Simulation summary

| Compound | Symmetry | System | Method | Remark | Calculated band gap [eV] |
|---|---|---|---|---|---|
| Tl2IrBr2F4 | No. 12 | - | r2SCAN+rVV10 | - | 0.45 |
| RaAg2SiTe4 | No. 23 | - | PBEsol | - | 0.00 |
| Ru2RhNiAl4 | No. 25 | -1% uniaxial strain along [100] | HSE06 | - | 0.00 |
| TeSe3O | No. 1 | +4.5% uniaxial strain along [010], other dimensions held | mTASK | - | 1.78 |
| Ba2VO2F5 | No. 2 | - | HSE06 | - | 5.11 |
| CsRb2OCl | No. 38 | - | HSE06 | - | 1.80 |
| Fe6Ta4O19 | No. 162 | - | HSE06 | - | 3.59 |
| Y2NiSiO6 | No. 4 | - | HSE06 | - | 4.36 |
| V2Ru3Si2 | No. 160 | - | r2SCAN | - | 0.00 |
| Sc5GeS5 | No. 12 | - | HISS | - | 0.00 |
| Cs3Pb2I4Cl3 | No. 44 | - | r2SCAN+rVV10 | - | 2.20 |
| Mg3AlN | No. 221 | - | r2SCAN | - | 0.00 |
| B19 TiAu | Pmma | - | PBEsol+DMFT | - | 0.00 |
| HoYGeI2 | No. 156 | - | HSE06 | 4f levels left out | 0.49 |
| Y3Fe3Bi | No. 176 | - | HSE06 | - | 0.00 |
| Rb6ReP4 | P63mc | - | HSE06 | - | 0.00 |